Computed values

r2SCAN gives the (20-1) surface of In2Si2O7 [C2/m] a surface energy of 1.25 J/m2.
MACE-MPA-0 (machine-learned potential) gives tetragonal zirconium titanium nitride Zr$_4$TiN$_5$(110) surface [I4/m] (film thickness 5.0 Å) a surface energy of 2.19 J/m2.
r2SCAN predicts that antiperovskite CSc$_3$Sn(111) surface (terminated by a half-occupied layer of C, with Sc$_3$Sn beneath) has a surface energy of 1.95 J/m2.
HSE06 gives orthorhombic Ir-Rh compound IrRh(110) surface [Pmmn] (film thickness 11.0 Å) (remark: doubtful: it includes the strain energy of another functional's geometry) a surface energy of 2.55 J/m2.
r2SCAN predicts that orthorhombic calcium lutetium oxide CaLu$_2$O$_4$(302) surface [Pnma] has a surface energy of 1.28 J/m2.
r2SCAN gives a (210)-oriented surface of AlAs₂AuLi₂ [Pna2₁, No. 33] (remark: perhaps lowered by a distortion) a surface energy of 0.55 J/m2.
r2SCAN+rVV10 gives hexagonal barium molybdenum nitride Ba$_3$MoN$_3$(10$\bar{1}$0) surface [P6$_3$/m] (Ba-terminated, with N beneath) a surface energy of 0.73 J/m2.
PBEsol predicts that tetragonal As$_4$GaIn$_4$N(100) surface [I$\bar{4}$] (film thickness 4.5 Å) has a surface energy of 0.95 J/m2.
r2SCAN gives tetragonal Co-Ni-Pt compound CoNiPt$_2$(103) surface [P4/mmm] a surface energy of 2.01 J/m2.
r2SCAN predicts that scheelite-type CaMoO$_4$(001) surface (terminated by 2 O, with CaMo beneath) has a surface energy of 0.56 J/m2.
r2SCAN predicts that triclinic barium chromium tin sulfide Ba$_{17}$Cr$_{12}$SnS$_{36}$(110) surface [P1] (remark: perhaps lowered by a distortion) has a surface energy of 0.65 J/m2.
r2SCAN predicts that cubic tin sulfide SnS$_2$(311) surface [Fd$\bar{3}$m] has a surface energy of 0.41 J/m2.
r2SCAN gives orthorhombic strontium palladium silver germanide Sr$_3$Pd$_2$Ag$_2$Ge$_4$(100) surface [Immm] (Sr$_3$Pd$_2$Ag$_2$Ge$_4$-terminated, with Sr$_3$Pd$_2$Ag$_2$Ge$_4$ beneath) a surface energy of 0.93 J/m2.
PBEsol predicts that hexagonal Sc-Mn-Co compound Sc$_2$Mn$_3$Co(11$\bar{2}$0) surface [P6$_3$/mmc] (ISPIN = 1) has a surface energy of 2.53 J/m2.
PET-OMat-S (machine-learned potential) predicts that the (110) surface of Mg3Sc4Ru [P4/mmm] (6.8 Å film) has a surface energy of 1.11 J/m2.
r2SCAN predicts that the (0001) surface of NaLa4InGe2Te3 [P3m1] has a surface energy of 0.12 J/m2.
r2SCAN gives cubic Ca-Cu-In compound CaCu$_4$In(331) surface [F$\bar{4}$3m] a surface energy of 1.29 J/m2.
r2SCAN gives tetragonal F$_5$Nb$_2$O(112) surface [I4/mmm] a surface energy of 0.58 J/m2.
r2SCAN predicts that half-Heusler CoSbTi(111) surface [F$\bar{4}$3m] (ISPIN = 1) (remark: may be polar) has a surface energy of 1.97 J/m2.
r2SCAN gives rhombohedral CdInSbTe(11$\bar{2}$0) surface [R3m] a surface energy of 0.35 J/m2.
mBEEF predicts that monoclinic Ta-Cr compound Ta$_5$Cr(110) surface [C2/m] (film thickness 9.1 Å) (remark: doubtful: it includes the strain energy of another functional's geometry) has a surface energy of 2.69 J/m2.
r2SCAN+U predicts that rhombohedral Bi$_3$Mn$_2$O$_{14}$Sb$_3$(01$\bar{1}$2) surface [R$\bar{3}$m] (terminated by a half-occupied layer of Bi$_2$Sb$_2$, with O beneath) has a surface energy of 0.83 J/m2.
r2SCAN+SOC predicts that orthorhombic barium strontium chloride Ba$_2$SrCl$_6$(110) surface [Immm] (film thickness 8.2 Å) has a surface energy of 0.21 J/m2.
r2SCAN gives rhombohedral BaMg$_2$O$_8$P$_2$(0001) surface [R$\bar{3}$] (terminated by a half-occupied layer of Ba, with O beneath) a surface energy of 0.72 J/m2.